Sr2ZrHfO6 (Pmm2) by DFT (PBEsol) → volume of the unit cell 139.8 Å³, number of formula units Z 1
NdNi6Ge4 (P-6m2) by r2SCAN meta-GGA → conventional cell volume (Z = 1) 151.2 Å³
WMo3N4 (P-3m1) by DFT (PBEsol) → unit cell volume (8 atoms) 78.98 Å³, volume per atom 9.872 Å³
Zn4Se3Te (Cm) by PET-MAD-S 1.6 (machine-learned potential) → volume of the unit cell 387.0 Å³, number of formula units Z 2, volume per atom 24.19 Å³
TaWAs2 (P-6m2) by r2SCAN meta-GGA → unit cell volume 66.84 Å³, number of formula units Z 1
V2Ir2Ge9 (Imm2) by r2SCAN meta-GGA → cell volume (156 atoms) 3115 Å³, volume per atom 19.97 Å³
lonsdaleite (C) (P63/mmc) by PET-OMat-S (machine-learned potential) → volume of the conventional unit cell (4 atoms) 22.94 Å³
Mn2Rh3Sb (P-3m1) by r2SCAN meta-GGA → unit-cell volume 179.9 Å³, number of atoms in the cell 12, volume per atom 14.99 Å³